Computed values

With r²SCAN with spin–orbit coupling, we obtain for valence-band holes in Ca5As4 (Cmce, orthorhombic) (remark: The undoped crystal's own electrons and holes change the coefficient by 10 μV/K or more up to 10¹⁹ per cm³ at 600 K and up to 10²⁰ at 900 K, and the second set's often at heavier doping and lower temperature too. Those values, of which some even have their sign reversed, hang on the gap, and on giving electrons and holes the same relaxation time. r2SCAN usually makes a gap too narrow. HSE06 gives these bands a gap of 0.80 eV) a Seebeck coefficient (1e+18 cm⁻³ doping, 300 K) of 471 uV/K, a Seebeck coefficient (1e+19 cm⁻³ doping, 300 K) of 276 uV/K, a Seebeck coefficient (1e+20 cm⁻³ doping, 300 K) of 109 uV/K and a Seebeck coefficient (1e+21 cm⁻³ doping, 300 K) of 27 uV/K.

With r²SCAN with spin–orbit coupling, we obtain for n-type conduction in Ca4OCl6 (P63mc, hexagonal) a Seebeck coefficient (1e+18 cm⁻³ doping, 300 K) of -698 uV/K, a Seebeck coefficient (1e+19 cm⁻³ doping, 300 K) of -499 uV/K, a Seebeck coefficient (1e+20 cm⁻³ doping, 300 K) of -302 uV/K and a Seebeck coefficient (1e+21 cm⁻³ doping, 300 K) of -116 uV/K.

With r²SCAN with spin–orbit coupling, we obtain for valence-band holes in petedunnite (CaZnSi2O6) (C2/c, monoclinic) a Seebeck coefficient (1e+18 cm⁻³ doping, 300 K) of 702 uV/K, a Seebeck coefficient (1e+19 cm⁻³ doping, 300 K) of 503 uV/K, a Seebeck coefficient (1e+20 cm⁻³ doping, 300 K) of 308 uV/K and a Seebeck coefficient (1e+21 cm⁻³ doping, 300 K) of 134 uV/K.

With HSE06 with spin–orbit coupling, we obtain for valence-band holes in Sr2SiO4 (Fddd, orthorhombic) a Seebeck coefficient (1e+18 cm⁻³ doping, 300 K) of 696 uV/K, a Seebeck coefficient (1e+19 cm⁻³ doping, 300 K) of 498 uV/K, a Seebeck coefficient (1e+20 cm⁻³ doping, 300 K) of 304 uV/K and a Seebeck coefficient (1e+21 cm⁻³ doping, 300 K) of 126 uV/K.

Calculations on valence-band holes in Bi2CuScS5 (Cmc21, orthorhombic) with r²SCAN with spin–orbit coupling (remark: The undoped crystal's own electrons and holes change the coefficient by 10 μV/K or more up to 10¹⁸ per cm³ at 600 K and up to 10¹⁹ at 900 K, and the second set's often at heavier doping and lower temperature too. Those values, of which some even have their sign reversed, hang on the gap, and on giving electrons and holes the same relaxation time. r2SCAN usually makes a gap too narrow) yield a Seebeck coefficient (1e+18 cm⁻³ doping, 300 K) of 566 uV/K, a Seebeck coefficient (1e+19 cm⁻³ doping, 300 K) of 368 uV/K, a Seebeck coefficient (1e+20 cm⁻³ doping, 300 K) of 174 uV/K and a Seebeck coefficient (1e+21 cm⁻³ doping, 300 K) of 37 uV/K.

With HSE06 with spin–orbit coupling, we obtain for valence-band holes in CuAl(SO4)2 (C2/m, monoclinic) (remark: The holes are so heavy that they may hop rather than move in bands, which the calculation assumes) a Seebeck coefficient (1e+18 cm⁻³ doping, 300 K) of 801 uV/K, a Seebeck coefficient (1e+19 cm⁻³ doping, 300 K) of 602 uV/K, a Seebeck coefficient (1e+20 cm⁻³ doping, 300 K) of 404 uV/K and a Seebeck coefficient (1e+21 cm⁻³ doping, 300 K) of 202 uV/K.

With r²SCAN with spin–orbit coupling, we obtain for holes in Ru2Si3 (Pbcn) (remark: The undoped crystal's own electrons and holes change the coefficient by 10 μV/K or more up to 10¹⁸ per cm³ at 900 K, and the second set's often at heavier doping and lower temperature too. Those values hang on the gap, and on giving electrons and holes the same relaxation time. HSE06 gives these bands a gap of 1.08 eV) a Seebeck coefficient (1e+18 cm⁻³ doping, 300 K) of 354 uV/K, a Seebeck coefficient (1e+19 cm⁻³ doping, 300 K) of 169 uV/K, a Seebeck coefficient (1e+20 cm⁻³ doping, 300 K) of 49 uV/K and a Seebeck coefficient (1e+21 cm⁻³ doping, 300 K) of 20 uV/K.

Calculations on valence-band holes in KAg2PS4 (I-42m, tetragonal) with HSE06 with spin–orbit coupling yield a Seebeck coefficient (1e+18 cm⁻³ doping, 300 K) of 419 uV/K, a Seebeck coefficient (1e+19 cm⁻³ doping, 300 K) of 228 uV/K, a Seebeck coefficient (1e+20 cm⁻³ doping, 300 K) of 80 uV/K and a Seebeck coefficient (1e+21 cm⁻³ doping, 300 K) of 56 uV/K.